Simulation summary

[r²SCAN] CaRu2Sb2 (I4/mmm): unscreened plasma energy of free electrons = 3.63 eV, least unscreened plasma energy over polarisations = 3.23 eV, lowest plasmon = 15.72 eV, sunlight absorbed by an opaque piece = 53 %, daylight through a 10 nm film = 30 %, width of hyperbolic range = 0.00 eV
[r²SCAN] AlBaSi (P6_3/mmc, hexagonal): unscreened plasma energy of free electrons = 3.34 eV, least unscreened plasma energy over polarisations = 2.27 eV, lowest plasmon = 11.21 eV, sunlight absorbed by an opaque piece = 61 %, daylight through a 10 nm film = 38 %, width of hyperbolic range = 0.19 eV
[r²SCAN] MgSrBa2 (P4mm, tetragonal): unscreened plasma energy of free electrons = 2.17 eV, least unscreened plasma energy over polarisations = 1.26 eV, lowest plasmon = 7.30 eV, plasmonic quality −ε1/ε2 at 633 nm = 0.72, sunlight absorbed by an opaque piece = 42 %, daylight through a 10 nm film = 51 %
[r²SCAN] AuAg4Ca5 (P4/mmm, tetragonal): unscreened plasma energy of free electrons = 6.18 eV, lowest plasmon = 10.26 eV, plasmonic quality −ε1/ε2 at 633 nm = 1.1, sunlight absorbed by an opaque piece = 29 %, daylight through a 10 nm film = 52 %, width of hyperbolic range = 0.00 eV
[r²SCAN] SrMg2Au4 (I4/mmm): unscreened plasma energy of free electrons = 5.34 eV, least unscreened plasma energy over polarisations = 5.25 eV, lowest plasmon = 8.24 eV, plasmonic quality −ε1/ε2 at 633 nm = 0.38, sunlight absorbed by an opaque piece = 35 %, daylight through a 10 nm film = 22 %
[r²SCAN] GaNi2Mg3La2 (Cm, monoclinic): unscreened plasma energy of free electrons = 2.58 eV, least unscreened plasma energy over polarisations = 1.87 eV, lowest plasmon = 12.17 eV, plasmonic quality −ε1/ε2 at 633 nm = 0.04, sunlight absorbed by an opaque piece = 41 %, daylight through a 10 nm film = 19 %
[r²SCAN] PdSc3 (Immm, orthorhombic): unscreened plasma energy of free electrons = 4.02 eV, least unscreened plasma energy over polarisations = 3.74 eV, lowest plasmon = 7.44 eV, plasmonic quality −ε1/ε2 at 633 nm = 0.23, sunlight absorbed by an opaque piece = 43 %, daylight through a 10 nm film = 33 %
[r²SCAN] Pd8As2S (C2/m, monoclinic): unscreened plasma energy of free electrons = 3.58 eV, least unscreened plasma energy over polarisations = 2.72 eV, lowest plasmon = 16.04 eV, plasmonic quality −ε1/ε2 at 633 nm = 0.01, sunlight absorbed by an opaque piece = 43 %, daylight through a 10 nm film = 28 %
[r²SCAN] Ni9PrSi2 (I4_1/amd, tetragonal): unscreened plasma energy of free electrons = 2.85 eV, least unscreened plasma energy over polarisations = 2.26 eV, lowest plasmon = 15.71 eV, plasmonic quality −ε1/ε2 at 633 nm = 0.47, sunlight absorbed by an opaque piece = 33 %, daylight through a 10 nm film = 21 %
[r2SCAN+rVV10] Bi4GaIn6 (P-6m2, hexagonal): unscreened plasma energy of free electrons = 4.46 eV, least unscreened plasma energy over polarisations = 3.76 eV, lowest plasmon = 11.73 eV, plasmonic quality −ε1/ε2 at 633 nm = 0.95, sunlight absorbed by an opaque piece = 21 %, daylight through a 10 nm film = 14 %
[r²SCAN] Pt6RhTa2 (C2/m, monoclinic): unscreened plasma energy of free electrons = 3.31 eV, least unscreened plasma energy over polarisations = 2.94 eV, sunlight absorbed by an opaque piece = 39 %, daylight through a 10 nm film = 17 %, width of hyperbolic range = 0.00 eV, mean interband ε2 from 800 to 2500 nm = 50
[r²SCAN] Ni4Sc3Y (R-3m, rhombohedral): unscreened plasma energy of free electrons = 4.78 eV, least unscreened plasma energy over polarisations = 4.53 eV, lowest plasmon = 13.36 eV, plasmonic quality −ε1/ε2 at 633 nm = 0.19, sunlight absorbed by an opaque piece = 40 %, daylight through a 10 nm film = 43 %
[r²SCAN] Cu2MgBa (P6_3/mmc, hexagonal): unscreened plasma energy of free electrons = 4.46 eV, least unscreened plasma energy over polarisations = 3.35 eV, lowest plasmon = 8.06 eV, plasmonic quality −ε1/ε2 at 633 nm = 1.0, sunlight absorbed by an opaque piece = 36 %, daylight through a 10 nm film = 50 %
[r²SCAN] PdAu2 (R-3m): unscreened plasma energy of free electrons = 6.61 eV, plasmonic quality −ε1/ε2 at 633 nm = 0.67, sunlight absorbed by an opaque piece = 31 %, daylight through a 10 nm film = 30 %, width of hyperbolic range = 0.00 eV, mean interband ε2 from 800 to 2500 nm = 30
[r²SCAN] CdPdGd (P-62m, hexagonal): unscreened plasma energy of free electrons = 3.47 eV, least unscreened plasma energy over polarisations = 3.07 eV, lowest plasmon = 11.35 eV, plasmonic quality −ε1/ε2 at 633 nm = 0.31, sunlight absorbed by an opaque piece = 40 %, daylight through a 10 nm film = 34 %
[r²SCAN] Sn2Au4Y3Si2 (Immm, orthorhombic): unscreened plasma energy of free electrons = 2.75 eV, least unscreened plasma energy over polarisations = 1.83 eV, lowest plasmon = 13.62 eV, sunlight absorbed by an opaque piece = 45 %, daylight through a 10 nm film = 22 %, width of hyperbolic range = 0.09 eV
[r²SCAN] Al2LaC2 (P-3m1, trigonal): unscreened plasma energy of free electrons = 4.49 eV, least unscreened plasma energy over polarisations = 1.29 eV, lowest plasmon = 15.63 eV, interband onset = 1.22 eV, sunlight absorbed by an opaque piece = 56 %, daylight through a 10 nm film = 45 %
[r²SCAN] GaAg5Mg6 (Cmmm, orthorhombic): unscreened plasma energy of free electrons = 6.87 eV, least unscreened plasma energy over polarisations = 6.48 eV, lowest plasmon = 8.96 eV, plasmonic quality −ε1/ε2 at 633 nm = 1.3, sunlight absorbed by an opaque piece = 18 %, daylight through a 10 nm film = 21 %
[r²SCAN] Zn2RuLa2 (C2/m, monoclinic): unscreened plasma energy of free electrons = 2.75 eV, least unscreened plasma energy over polarisations = 2.20 eV, lowest plasmon = 12.11 eV, plasmonic quality −ε1/ε2 at 633 nm = 0.18, sunlight absorbed by an opaque piece = 40 %, daylight through a 10 nm film = 22 %
[r²SCAN] Sc2SnAs (Cmcm): unscreened plasma energy of free electrons = 2.89 eV, least unscreened plasma energy over polarisations = 2.30 eV, lowest plasmon = 15.76 eV, sunlight absorbed by an opaque piece = 55 %, daylight through a 10 nm film = 28 %, width of hyperbolic range = 0.00 eV
[r2SCAN+rVV10] GaHg2Cl (P2_1/m, monoclinic): unscreened plasma energy of free electrons = 3.37 eV, least unscreened plasma energy over polarisations = 0.87 eV, lowest plasmon = 9.05 eV, sunlight absorbed by an opaque piece = 54 %, daylight through a 10 nm film = 27 %, width of hyperbolic range = 0.40 eV
[r²SCAN] In6IrBa2 (P-3m1, trigonal): unscreened plasma energy of free electrons = 3.24 eV, least unscreened plasma energy over polarisations = 3.18 eV, lowest plasmon = 10.64 eV, plasmonic quality −ε1/ε2 at 633 nm = 0.42, sunlight absorbed by an opaque piece = 37 %, daylight through a 10 nm film = 28 %
[r²SCAN] Hf3AlN2 (P6_3/mmc, hexagonal): unscreened plasma energy of free electrons = 2.91 eV, least unscreened plasma energy over polarisations = 2.60 eV, lowest plasmon = 15.92 eV, plasmonic quality −ε1/ε2 at 633 nm = 0.03, sunlight absorbed by an opaque piece = 43 %, daylight through a 10 nm film = 19 %
[r²SCAN] PtNi9V2 (P4/mmm, tetragonal): unscreened plasma energy of free electrons = 3.27 eV, least unscreened plasma energy over polarisations = 1.77 eV, plasmonic quality −ε1/ε2 at 633 nm = 0.28, sunlight absorbed by an opaque piece = 29 %, daylight through a 10 nm film = 10 %, width of hyperbolic range = 0.00 eV
[r²SCAN] PtZn2In (P63/mmc): unscreened plasma energy of free electrons = 6.37 eV, least unscreened plasma energy over polarisations = 5.05 eV, lowest plasmon = 12.82 eV, sunlight absorbed by an opaque piece = 37 %, daylight through a 10 nm film = 20 %, width of hyperbolic range = 0.00 eV
[r²SCAN] Rh2SrBaN2 (P-4m2, tetragonal): unscreened plasma energy of free electrons = 4.94 eV, least unscreened plasma energy over polarisations = 1.39 eV, plasmonic quality −ε1/ε2 at 633 nm = 0.08, sunlight absorbed by an opaque piece = 46 %, width of hyperbolic range = 0.63 eV
[r²SCAN] Bi5Au6 (Cmmm, orthorhombic): unscreened plasma energy of free electrons = 6.26 eV, least unscreened plasma energy over polarisations = 5.18 eV, lowest plasmon = 10.28 eV, plasmonic quality −ε1/ε2 at 633 nm = 0.55, sunlight absorbed by an opaque piece = 27 %, daylight through a 10 nm film = 17 %
[r²SCAN] Cr4SnGeN2 (P-6m2): unscreened plasma energy of free electrons = 3.20 eV, least unscreened plasma energy over polarisations = 1.60 eV, lowest plasmon = 15.46 eV, sunlight absorbed by an opaque piece = 46 %, daylight through a 10 nm film = 22 %, width of hyperbolic range = 0.06 eV
[r²SCAN] Al4Cu4Sr3 (I-43m, cubic): unscreened plasma energy of free electrons = 2.58 eV, lowest plasmon = 11.18 eV, plasmonic quality −ε1/ε2 at 633 nm = 0.29, sunlight absorbed by an opaque piece = 40 %, daylight through a 10 nm film = 26 %, mean interband ε2 from 800 to 2500 nm = 38
[r²SCAN] Pd3Lu (Pm-3m, cubic): unscreened plasma energy of free electrons = 4.95 eV, lowest plasmon = 10.20 eV, sunlight absorbed by an opaque piece = 51 %, daylight through a 10 nm film = 24 %, mean interband ε2 from 800 to 2500 nm = 7.7
[r²SCAN] NbCoB3 (Cmcm): unscreened plasma energy of free electrons = 3.90 eV, least unscreened plasma energy over polarisations = 3.22 eV, lowest plasmon = 23.58 eV, sunlight absorbed by an opaque piece = 42 %, daylight through a 10 nm film = 19 %, width of hyperbolic range = 0.00 eV
[r²SCAN] Cu2Mg2Y (I4/mmm, tetragonal): unscreened plasma energy of free electrons = 6.29 eV, least unscreened plasma energy over polarisations = 6.15 eV, lowest plasmon = 11.56 eV, plasmonic quality −ε1/ε2 at 633 nm = 0.83, sunlight absorbed by an opaque piece = 27 %, daylight through a 10 nm film = 37 %